DFT results

[r²SCAN+rVV10] LaNiO6I(11-20) (P312), 5.2 Å thick film (remark: doubtful: it includes the strain energy of another functional's geometry): surface energy = 1.3 J/m²
[LDA] scheelite-type BaMoO4 (I41/a), (001) surface, 9.5 Å film (remark: doubtful: it includes the strain energy of another functional's geometry): surface energy = 0.6 J/m²
[r²SCAN] Fe3AlSi2(30-31) (P6/mmm): surface energy = 2.0 J/m²
[r²SCAN] Nb4FeP(310) (I422): surface energy = 2.6 J/m²